At the r2SCAN+SOC level, the yttrium iron silicide YFe3Si2 (P63/mmc, No. 194) shows a spin contribution to the magnetization of 0.77 T.

At the r2SCAN+SOC level, NaGdRe4O16·4H2O (P-4n2) shows a spin contribution to the magnetization of 0.18 T.

At the r2SCAN+SOC level, Mo2Fe3Co (P63/mmc) shows a spin contribution to the magnetization of 1.48 T.

According to r2SCAN+SOC, Zr2Fe2Ni5 (C2/m) has a spin contribution to the magnetization of 0.59 T.

At the r2SCAN+SOC level, the Cr-Fe-Rh compound CrFe4Rh5 (P4/mmm, No. 123) shows a spin contribution to the magnetization of 1.84 T.

At the r2SCAN+SOC level, the Nb-Fe-Al compound NbFe4Al (F-43m, No. 216) shows a spin contribution to the magnetization of 1.15 T.

According to r2SCAN+SOC, the rhodium nickel germanide Rh2NiGe (Fmmm, No. 69) has a spin contribution to the magnetization of 0.30 T. In the lab, Rh2NiGe (phase not stated) shows a saturation moment per atom of 0.142 μB (5 K).

At the r2SCAN+SOC level, the Mn-Fe-Zn compound MnFeZn2 (Cmmm, No. 65) shows a spin contribution to the magnetization of 1.28 T.

According to r2SCAN+SOC, the sodium chromium oxide Na4CrO4 (P-1, No. 2) has a spin contribution to the magnetization of 0.19 T.

At the r2SCAN+SOC level, the Mn-Ni-Pt compound MnNi2Pt (P4/mmm, No. 123) shows a spin contribution to the magnetization of 1.26 T.

According to r2SCAN+SOC, the manganese chromium sulfide MnCrS4 (P2/m, No. 10) has a spin contribution to the magnetization of 0.57 T.

At the r2SCAN+SOC level, the Cr-Co-Ir compound CrCo2Ir (Cmcm, No. 63) shows a spin contribution to the magnetization of 0.23 T.